Computed values

With r²SCAN+rVV10 shifted to the HSE06 gap, we obtain for triclinic C16H26Cl2CoN2O2 (space group P-1) a long-wavelength limit of the optical refractive index n_∞ of 1.64, a clamped-ion dielectric permittivity ε(∞) of 2.70, a refractive index n (λ = 589 nm) of 1.66, an optical anisotropy Δn in the long-wavelength limit of 0.189, a birefringence at 589 nm of 0.203 and an Abbe number of 49.